{"formula": "SrPd2Ge", "sg": "R-3m", "xc": "linear response in r2SCAN", "λep": 0.54}
{"formula": "Sc4BSe3", "sg": "Cmmm, #65", "xc": "linear response in r2SCAN", "λep": 0.23}